Calculated properties

Q: What does r2SCAN with HSE06 band edges give for a Co-for-Mg substitution in lithium niobate-type MgTiO3 (remark: further charges may be stable)?
A: The PL FWHM (300 K, electron capture, initial charge +2) is 0.56 eV.

Q: What does r2SCAN with HSE06 band edges give for an Al-for-Ti substitution in alpha-Y2TiO5?
A: The PL FWHM (300 K, electron capture, initial charge 0) is 0.72 eV.

Task: estimate the r2SCAN with HSE06 band edges result for a N vacancy in monoclinic ordered Ga0.75Al0.25N [Cm, #8] (position 2a, x/a = 0.44, y/b = 0, z/c = 0.77).
Answer: photoluminescence linewidth at 300 K for recombination of a valence-band hole with the defect in charge state 0 0.50 eV

Task: estimate the r2SCAN with HSE06 band edges result for a Be-for-B substitution in rhombohedral ScIn(BO3)2 [R-3, #148] (remark: further charges may be stable).
Answer: PL FWHM (300 K, electron capture, initial charge 0) 0.75 eV

Task: estimate the r2SCAN with HSE06 band edges result for a Mg-for-Al substitution in monoclinic AlTaO4 [C2/m, #12].
Answer: PL FWHM (300 K, electron capture, initial charge 0) 0.73 eV

Task: estimate the DD-RSH-CAM result for a Li-for-Be substitution in wurtzite BeO [P6_3mc, #186] (remark: further charges may be stable).
Answer: PL FWHM (300 K, electron capture, initial charge 0) 1.04 eV

Q: What does r2SCAN+rVV10 with HSE06 band edges give for a Cd vacancy in tetragonal ordered Mg0.25Cd0.5Zn0.25Te [I-4, #82] (on the 2c site with fractional coordinates (0, 0.5, 0.25)) (remark: further charges may be stable)?
A: The PL FWHM (300 K, electron capture, initial charge -1) is 0.32 eV.

Task: estimate the r2SCAN with HSE06 band edges result for a N-for-Si substitution in orthorhombic SrCaSi [Pnma, #62].
Answer: photoluminescence linewidth at 300 K for recombination of a valence-band hole with the defect in charge state 0 0.29 eV

Task: estimate the r2SCAN+rVV10 with HSE06 band edges result for an O vacancy in triclinic Te2O3F2 [P-1, #2] (Wyckoff position 2i (0.39, 0.15, 0.07)) (remark: further charges may be stable).
Answer: photoluminescence linewidth at 300 K for recombination of a valence-band hole with the defect in charge state -2 0.62 eV

Q: What does r2SCAN with HSE06 band edges give for a Ba vacancy in trigonal Ba5Pt2O9 [P321, #150] (position 1a, x/a = 0, y/b = 0, z/c = 0) (remark: further charges may be stable)?
A: The PL FWHM (300 K, electron capture, initial charge -1) is 0.50 eV.

Q: What does r2SCAN with HSE06 band edges give for Na on the K site in tetragonal KNaSmTaO5 [P4/nmm, #129]?
A: The PL FWHM (300 K, electron capture, initial charge +1) is 0.81 eV.

Task: estimate the r2SCAN with HSE06 band edges result for a N-for-O substitution in orthorhombic Cs2UO2(P2O7) [Pmmn, #59] (Wyckoff 2b, (x, y, z) = (0.25, 0.75, 0.09)).
Answer: photoluminescence linewidth at 300 K for recombination of a valence-band hole with the defect in charge state -1 0.66 eV

Q: What does r2SCAN with HSE06 band edges give for N on the O site in hexagonal NaPO3NH3 [P6_3, #173]?
A: The PL FWHM (300 K, electron capture, initial charge 0) is 0.98 eV.

Q: What does r2SCAN with HSE06 band edges give for Si vacancy in Be2GeSiP4 [I-4]?
A: The PL FWHM (300 K, electron capture, initial charge +1) is 0.34 eV.

Q: What does r2SCAN with HSE06 band edges give for a Ti vacancy in LiNbO3-type ZnTiO3 [R3c, #161]?
A: The PL FWHM (300 K, electron capture, initial charge +1) is 0.80 eV.

Q: What does r2SCAN with HSE06 band edges give for a N-for-O substitution in monoclinic ordered Mg0.25Zn0.75O [Cm, #8] (position 2a, x/a = 0.31, y/b = 0, z/c = 0.3)?
A: The photoluminescence linewidth at 300 K for recombination of a valence-band hole with the defect in charge state -1 is 0.43 eV.

Task: estimate the r2SCAN with HSE06 band edges result for N vacancy in Ca4SiN4 [P21/c] (site 4e at 0.4 0.53 0.6) (remark: further charges may be stable).
Answer: PL FWHM (300 K, electron capture, initial charge +2) 0.41 eV

Task: estimate the r2SCAN with HSE06 band edges result for N on O's site in spinel ZnIn2O4 [Fd-3m].
Answer: photoluminescence linewidth at 300 K for recombination of a valence-band hole with the defect in charge state -1 0.47 eV

Q: What does r2SCAN with HSE06 band edges give for Mg on Na's site in O3-NaRhO2 [R-3m] (remark: further charges may be stable)?
A: The photoluminescence linewidth at 300 K for recombination of a valence-band hole with the defect in charge state 0 is 0.53 eV.

Q: What does r2SCAN with HSE06 band edges give for F vacancy in Li3AlF6 [Pna21] (site 4a at 0.03 0.1 0.64)?
A: The photoluminescence linewidth at 300 K for recombination of a valence-band hole with the defect in charge state 0 is 1.05 eV.

Task: estimate the r2SCAN with HSE06 band edges result for interstitial N in monoclinic YWN3 [C2/c, #15] (remark: further charges may be stable).
Answer: photoluminescence linewidth at 300 K for recombination of a valence-band hole with the defect in charge state -1 0.58 eV

Task: estimate the r2SCAN with HSE06 band edges result for Mg on the Si site in β-NaFeO2-type MgSiN2.
Answer: PL FWHM (300 K, electron capture, initial charge -1) 0.59 eV

Q: What does r2SCAN with HSE06 band edges give for P vacancy in Ga2SbP [I-42d]?
A: The PL FWHM (300 K, electron capture, initial charge +1) is 0.33 eV.

Task: estimate the r2SCAN with HSE06 band edges result for Zn on Ga's site in MgScGaO4 [Imma] (remark: further charges may be stable).
Answer: PL FWHM (300 K, electron capture, initial charge 0) 0.64 eV